Crystal, Space group, System, lab value, Theory, Remark, Result
IrAgCu3, No. 8, +2.4% biaxial strain in the (001) plane, -, HSE12s, -, theoretical band gap 0.00 eV
Hf2NiGa3, No. 166, -, -, HSE06, -, formation energy -0.52 eV/atom
RuTeSe, No. 198, at 300 K, -, r²SCAN, -, cubic forces at classical thermal displacements percent of harmonic 11; four phonon percent of heat carrying phonons scattering 4; tunnelling percent of conductivity 1
MgTiIn2, P4/mmm, -, -, r²SCAN, -, mean Bader basin volume (Mg) 7.5 Å³; mean Bader basin volume (Ti) 14.6 Å³; mean Bader basin volume (In) 30.5 Å³
Ni2Cu3, P4132, -, -, r²SCAN, -, bulk modulus 175 GPa
NbAg2Zn3, No. 123, -, -, r²SCAN, -, states at the Fermi level 0.38 per eV per atom
YSi2N3, Pba2, -, -, r²SCAN, -, density 4.04 g/cm³; energy above competing phases 175 meV/atom; cohesive energy 5.92 eV/atom
TaPd12Zn3, No. 123, -, -, r²SCAN, -, plasma frequency 3.71 eV; rms Fermi velocity 3.11 ×10⁵ m/s; resistivity times mean free path 13.5 ×10⁻¹⁶ Ω m²; lowest plasma frequency 2.63 eV; highest plasma frequency 4.15 eV; resistivity times mean free path along best axis 10.9 ×10⁻¹⁶ Ω m²
scandium dioxide, No. 12, at 600 K, -, r²SCAN, -, lattice thermal conductivity (a) 12 W/(m K); lattice thermal conductivity (b) 11 W/(m K); lattice thermal conductivity (c) 10 W/(m K)
YCuSb2, No. 129, "(101) slab, outermost layer Sb, subsurface CuSb", -, r²SCAN, -, work function 4.54 eV
Tl4SiS4, No. 9, -, "Tl4SiS4 (monoclinic): density = 6.59 g/cm³ (calculated from lattice parameters, X-ray)", r²SCAN, -, density 6.34 g/cm³; energy above competing phases -27 meV/atom; cohesive energy 3.40 eV/atom
K3CeTh2Se6, C2/m, -, -, r²SCAN+rVV10, -, nearest neighbours (Th–Se) 2.96 Å; nearest neighbours (Ce–Se) 3.02 Å; nearest neighbours (K–Se) 3.23 Å
AgIn2Ga, No. 8, -, -, PBEsol, -, bulk modulus 58 GPa
Y3Ru2Ga4, No. 12, -, -, r²SCAN, -, unscreened plasma energy of free electrons 2.55 eV; least unscreened plasma energy over polarisations 2.08 eV; lowest plasmon 14.56 eV; plasmonic quality −ε1/ε2 at 633 nm 0.03; sunlight absorbed by an opaque piece 44 %; daylight through a 10 nm film 28 %
Sc2HfN, No. 71, -2.4% biaxial strain in the (001) plane, -, PET-OMat-S (machine-learned potential), -, lowest optical phonon at the zone centre (negative if imaginary) 160.5 cm⁻¹
PrPm5N6, No. 12, -, -, r²SCAN, -, mean Bader charge (Pr) 1.84 e; mean Bader charge (Pm) 1.85 e; mean Bader charge (N) -1.85 e
BaCu4P2, No. 12, "(110) slab, 7.6 Å film", -, MS0, doubtful: it includes the strain energy of another functional's geometry, surface energy 0.80 J/m2
La2CuP2O, C2/m, -1% biaxial strain in the (001) plane, -, PBEsol, -, volume 19.2 Å³/atom
TiPd5Au4, No. 12, -, -, r²SCAN, -, reflectance (450 nm) 59 %; reflectance (550 nm) 64 %; reflectance (633 nm) 69 %; reflectance (650 nm) 70 %
RbK2MnS4, I-42m, -, -, r²SCAN+rVV10, -, theoretical least direct gap 1.33 eV
ZnCo3Fe8O16, No. 115, -, -, r²SCAN+U, -, elastic constant (C11) 294 GPa; elastic constant (C12) 106 GPa; elastic constant (C13) 151 GPa; elastic constant (C33) 249 GPa; elastic constant (C44) 94.2 GPa; elastic constant (C66) 49.4 GPa
C13H21NO2S2, P21, -, -, r²SCAN+rVV10, -, energy above hull 146 meV/atom; cohesive energy 4.44 eV/atom; density 1.38 g/cm³
Ca4CrN4, No. 2, -, -, r²SCAN, -, Neel temperature 47 K; mean field temperature 81 K; Curie Weiss temperature -45 K; magnon bandwidth 27 meV; fastest magnon speed 8.8 km/s; slowest magnon speed 6.1 km/s
hafnon (hafnium orthosilicate), -, V_Si–P_Si complex, -, HSE06, P_Si–v_Si(-5) has rearranged away from the named sites; P_Si–v_Si(-5) may not be converged; P_Si–v_Si can rearrange into a lower defect, metastable transition level above valence band (-4/-5) 5.46 eV; metastable transition level below conduction band (-4/-5) 1.78 eV
V4SiAs2, No. 140, -, -, r²SCAN, -, nearest neighbours (Si–Si) 2.29 Å; nearest neighbours (V–Si) 2.47 Å; nearest neighbours (V–As) 2.55 Å
sapphire (aluminium oxide), -, N_O–Hf_Al complex, -, HSE06, -, binding energy (positive if they attract) (Fermi level at mid-gap) 0.91 eV; binding energy (positive if they attract) (between neutral defects) 4.75 eV
K4ZnOS2, P21/c, -, -, HSE06, -, net magnetic moment 0.00 μB/atom
Ni5Pd6Cu, No. 71, -, -, r²SCAN, -, mean Bader charge (Ni) 0.28 e; mean Bader charge (Pd) -0.27 e; mean Bader charge (Cu) 0.23 e
Ta4CoAs, No. 97, -, -, r²SCAN, -, bulk modulus 226 GPa
magnesia, No. 166, at 300 K, -, r²SCAN, -, lattice thermal conductivity within one 100 nm grain (a) 20 W/(m K); lattice thermal conductivity within one 100 nm grain (b) 20 W/(m K); lattice thermal conductivity within one 100 nm grain (c) 9.4 W/(m K)
CuGaCl4, No. 112, -, -, r²SCAN, -, electron mass (in the ab plane) 0.54 m_e; electron mass (along c) 0.51 m_e
Ra2CdSb2, Ibam, -, -, r²SCAN+rVV10, -, quadrupole coupling size (Sb) 196 MHz; highest NQR line (Sb) 57.7 MHz